{"formula": "InAu2Er", "sg": "Fm-3m, cubic", "xc": "DFT (PBEsol)", "formation energy from the elements [eV per atom]": -0.74}
{"formula": "AlV4W", "sg": "F-43m, cubic", "xc": "DFT-LDA", "remark": "doubtful: it includes the strain energy of another functional's geometry", "formation energy from the elements [eV per atom]": 0.02}
{"formula": "Zr5Ni2Rh", "sg": "P-4m2", "xc": "DFT (PBEsol)", "formation energy from the elements [eV per atom]": -0.26}
{"formula": "KCu4As2", "sg": "R-3m", "xc": "rev-vdW-DF2", "formation energy from the elements [eV per atom]": -0.18}
{"formula": "CdAu2GeTe4", "sg": "I-42m, tetragonal", "xc": "DFT (PBEsol)", "formation energy from the elements [eV per atom]": -0.05}
{"formula": "CuBiAgO4", "sg": "Imma, orthorhombic", "xc": "r2SCAN+U", "formation energy from the elements [eV per atom]": -0.75}
{"formula": "SrCuZnAs2", "sg": "I-4m2", "xc": "DFT (PBEsol)", "formation energy from the elements [eV per atom]": -0.54}
{"formula": "C16H19NO3S", "sg": "P21, monoclinic", "xc": "r2SCAN+rVV10", "formation energy from the elements [eV per atom]": -0.18}
{"formula": "GaB2P2Sb", "sg": "P3m1, trigonal", "xc": "vdW-DF3-opt2", "formation energy from the elements [eV per atom]": 0.05}
{"formula": "ScCaRaPO6", "sg": "F-43m, cubic", "xc": "DFT (r2SCAN)", "formation energy from the elements [eV per atom]": -2.94}
{"formula": "FeZnPb2O6", "sg": "R3, rhombohedral", "xc": "r2SCAN+U", "formation energy from the elements [eV per atom]": -1.31}
{"formula": "Ga3CaGe", "sg": "Cm, monoclinic", "xc": "DFT (r2SCAN)", "formation energy from the elements [eV per atom]": -0.33}